DFT results

Er6CoBr10 [P-1] by r²SCAN+rVV10 shifted to the HSE06 gap (remark: 4f levels left out) -> computed E_onset − Eg 0.07 eV, lowest photon energy with direct absorption coefficient α_dir ≥ 10 μm⁻¹ 1.80 eV, absorption coefficient at 589 nm from direct transitions 17 per μm, maximum theoretical PV efficiency for a 0.5-micrometer-thick absorber (direct absorption only) 16.8 %
rhombohedral Li7O6Ta [R3] by r2SCAN meta-GGA -> powder d_eff 0.74 pm/V, max. d_SHG (all polarizations parallel) 1.08 pm/V, Miller's delta 0.066 pm/V